matlockite-type BaFCl by PBE+D3(BJ) => conventional cell volume (6 atoms) 140.8 Å³, volume per atom 23.47 Å³
BiO(AsO4) (C2/c) by r²SCAN+rVV10 => conventional cell volume 407.4 Å³, number of atoms in the cell 28
barium aluminum tantalate (Ba<sub>2</sub>AlTaO<sub>6</sub>) (No. 225) by PBEsol => unit-cell volume (Z = 4) 503.5 Å³
LaRh (P63/mmc) by r²SCAN => volume of the unit cell 102.8 Å³, number of formula units Z 2
MgFe<sub>2</sub>P<sub>2</sub> (No. 139) by r²SCAN => volume of the unit cell 129.0 Å³, number of atoms in the cell 10
LaCu<sub>2</sub>B<sub>2</sub>C (No. 139) by r²SCAN+SOC => unit cell volume (12 atoms) 150.8 Å³
AgCuBrI (No. 156) by r²SCAN => unit cell volume (4 atoms) 114.5 Å³
Y<sub>2</sub>MnFe<sub>3</sub> (No. 166) by r²SCAN => cell volume (hexagonal axes) 310.7 Å³, number of formula units Z 3
Y7B3 (Pmmm) by r²SCAN => cell volume V (80 atoms) 1906 Å³
NaLuSe<sub>2</sub> (No. 166) by r²SCAN+rVV10 => unit cell volume (hexagonal axes, Z = 3) 289.2 Å³, volume per atom 24.10 Å³
Bi2OS2 (Cmc21) by PBEsol => volume of the unit cell 434.2 Å³, number of formula units Z 4, volume per atom 21.71 Å³
B4 zinc oxide by PBEsol => unit cell volume 47.16 Å³, number of atoms in the cell 4
ScZr<sub>3</sub> (No. 221) by PBE => cell volume V (4 atoms) 93.00 Å³
GaC<sub>3</sub>N<sub>5</sub> (No. 6) by r²SCAN+rVV10 => unit cell volume 1011 Å³, number of formula units Z 8, volume per atom 14.04 Å³
PdAu<sub>2</sub>Zn<sub>2</sub> (No. 166) by r²SCAN => cell volume (hexagonal axes, 15 atoms) 231.9 Å³
Co<sub>5</sub>InAl<sub>4</sub> (No. 123) by MACE-MPA-0 (machine-learned potential) => unit cell volume 123.1 Å³, number of formula units Z 1